Computed values

Crystal; Symmetry; Theory; Volume [Å³/atom]
Cs2AgTaSe4; C2; r2SCAN; 36.1